DFT results

TiNi4Al5 (P4/mmm, no. 123) ((001)-plane biaxial strain: +2%, cell clamped out of plane) was studied in DFT (r2SCAN), where its DOS within ~0.2 eV of EF equals 0.482 states/eV per atom, its total energy per atom referenced to zero strain equals 10.26 meV per atom and its average of the two in-plane principal stresses (tension taken as positive) equals 6.448 GPa.

ordered GeAs0.25P0.75 (I4mm, no. 107) (9 GPa) was studied in vdW-DF3-opt1, where its DOS within ~0.2 eV of EF equals 0.209 states/eV per atom.